## orthorhombic Cr2GeMn (space group Cmcm)
r2SCAN results
unit cell volume: 230.6 Å³
number of formula units Z: 4

## monoclinic AuPd5Sc4 (space group C2/m)
r2SCAN results
unit cell volume (Z = 2): 347.2 Å³

## cubic AgO3P (space group Fd-3m)
PET-MAD-S 1.6+D3(BJ) (machine-learned potential) results
unit cell volume: 768.0 Å³
number of atoms in the cell: 80

## Y2HfGeO7 (space group Cm)
PBEsol results
unit cell volume (22 atoms): 328.2 Å³

## trigonal HfO2 (space group P-3m1)
LDA results
unit cell volume: 40.23 Å³
number of atoms in the cell: 3

## rhombohedral AgCo3NbTa (space group R3m)
SevenNet-l3i5 (machine-learned potential) results
unit cell volume (hexagonal axes, Z = 3): 257.5 Å³

## rhombohedral Al (space group R-3m)
LDA results
unit cell volume (hexagonal axes, 9 atoms): 143.4 Å³

## TlAcMn2O6 (space group Imm2)
r²SCAN+U results
unit cell volume: 240.0 Å³
number of atoms in the cell: 20

## CuAu-ordered InGaSb2 (space group P-4m2)
SevenNet-l3i5 (machine-learned potential) results
unit cell volume: 132.5 Å³
number of formula units Z: 1

## orthorhombic Ag2Cu3Sr (space group Imm2)
HSE06 results
unit cell volume (Z = 2): 225.8 Å³

## trigonal Mg4O8SiSn (space group P3m1)
rigid-ion Morse (force field) results
unit cell volume: 163.2 Å³
number of formula units Z: 1

## monoclinic AsBO6Si (space group C2)
r²SCAN+rVV10 results
unit cell volume: 430.2 Å³
number of atoms in the cell: 36

## hexagonal BHf3In2Ti3 (space group P-62m)
PBEsol results
unit cell volume (Z = 1): 163.3 Å³

## BaCu2O2 (space group I41/amd)
rigid-ion Morse (force field) results
remark: doubtful: it relaxed to a cell whose proportions differ from the given one's by over 8%
unit cell volume: 320.9 Å³
number of formula units Z: 4
volume per atom: 16.05 Å³

## orthorhombic HILa2Se2 (space group Pmm2)
MACE-MPA-0+D3(BJ) (machine-learned potential) results
unit cell volume: 165.3 Å³
number of atoms in the cell: 6
volume per atom: 27.55 Å³

## quartz-type AsGaO4
BEEF-vdW results
unit cell volume: 264.8 Å³
number of atoms in the cell: 18